formula, space group, case, functional, result
tetragonal Be2SnGeP4, I-4, "O(P) defect, optimal growth conditions for forming the defect", r2SCAN with HSE06 band edges, formation energy in the +1 charge state with the Fermi level at the valence band maximum 3.05 eV; formation energy in the 0 charge state with the Fermi level at the valence band maximum 3.46 eV; formation energy in the -1 charge state with the Fermi level at the valence band maximum 4.17 eV; formation energy in the -2 charge state with the Fermi level at the valence band maximum 5.83 eV; formation energy in the -3 charge state with the Fermi level at the valence band maximum 7.76 eV
rhombohedral Sc4CoNi2Zn, R-3m, -, r²SCAN, number of 3d electrons per zinc atom in filled states 9.9; band center ε_3d − EF of occupied Zn states -7.48 eV